DFT results

When RuH in Fm-3m is calculated with PBEsol, the cell volume (8 atoms) is 61.74 Å³ and the volume per atom is 7.718 Å³. We ran PET-OMAD-S (machine-learned potential) on tantalum tetratelluride (TaTe₄) in P4/mcc and found that its cell volume V is 288.5 Å³, its number of atoms in the cell is 10 and its volume per atom is 28.85 Å³. We ran r²SCAN+rVV10 on MgSiO3 post-perovskite in Cmcm and found that its unit cell volume (20 atoms) is 161.2 Å³ and its volume per atom is 8.060 Å³. When GaAlO₃ in R3c is calculated with PET-OMAD-S (machine-learned potential), the unit cell volume (hexagonal axes) is 273.5 Å³ and the number of formula units Z is 6. When 3C-SiC in F-43m is calculated with PET-MAD-S 1.6+D3(BJ) (machine-learned potential), the unit cell volume is 81.89 Å³, the number of atoms in the cell is 8 and the volume per atom is 10.24 Å³. When silicon nitride (Si₃N₄) in R3 is calculated with r2SCAN, the unit-cell volume (hexagonal axes, 63 atoms) is 691.7 Å³ and the volume per atom is 10.98 Å³. We ran r2SCAN on La3Hf4N3 in P1 and found that its unit cell volume (Z = 8) is 1622 Å³. When WC-type ZrSe is calculated with PBEsol, the unit-cell volume is 38.91 Å³ and the number of formula units Z is 1. When TiPd₃Au₂ in Cmmm is calculated with r2SCAN, the unit cell volume (Z = 2) is 188.3 Å³. When VNbS₄ in Cmmm is calculated with SevenNet-0 (machine-learned potential), the unit cell volume is 230.3 Å³ and the number of formula units Z is 2. We ran PBEsol on Co₃AlFe₂ in P3̄m1 and found that its unit cell volume (Z = 1) is 67.26 Å³ and its volume per atom is 11.21 Å³. When NaLi₇Cu₄Pb₂Sn₂ in P4̄2m is calculated with r2SCAN, the unit cell volume is 262.6 Å³ and the number of formula units Z is 1. We ran PET-MAD-S 1.6 (machine-learned potential) on Ti₆CuAlGa in P6̄ and found that its cell volume is 146.6 Å³ and its number of atoms in the cell is 9. When Ga₂AlAs₃ in I4̄m2 is calculated with GFN1-xTB (tight binding), the volume of the unit cell is 278.6 Å³, the number of atoms in the cell is 12 and the volume per atom is 23.22 Å³. We ran HSE06 on PdAlO2 in R-3m and found that its unit cell volume (hexagonal axes) is 123.8 Å³ and its number of atoms in the cell is 12. When Ba2Sr2SnTe5 in Imm2 is calculated with r²SCAN+rVV10, the volume of the conventional unit cell is 780.4 Å³, the number of atoms in the cell is 20 and the volume per atom is 39.02 Å³. When CuGa₂Si₂ in P4̄m2 is calculated with r2SCAN, the unit cell volume is 91.15 Å³ and the number of atoms in the cell is 5. We ran r2SCAN on InGaAl₂N₄ in P4̄2m and found that its conventional cell volume is 95.25 Å³, its number of atoms in the cell is 8 and its volume per atom is 11.91 Å³. We ran HSE06 on Ti₂TaMo₃ in P4mm and found that its volume of the conventional unit cell (Z = 1) is 96.56 Å³. We ran PET-OMAD-S (machine-learned potential) on hexagonal delafossite copper scandium oxide and found that its volume of the unit cell (8 atoms) is 100.4 Å³. We ran PBE on AlGa3Sb2As2 in Fmm2 and found that its unit cell volume is 858.9 Å³, its number of atoms in the cell is 32 and its volume per atom is 26.84 Å³. When Te₄AsP₃Se₂ in Cm is calculated with r²SCAN+D3(BJ), the unit cell volume (Z = 2) is 508.1 Å³ and the volume per atom is 25.40 Å³. We ran SevenNet-l3i5 (machine-learned potential) on Yb₂NiPdSb₂ in P4̄m2 and found that its cell volume V is 138.5 Å³ and its number of formula units Z is 1. We ran r2SCAN on RuPN in P2₁/c and found that its volume of the unit cell (Z = 4) is 139.7 Å³.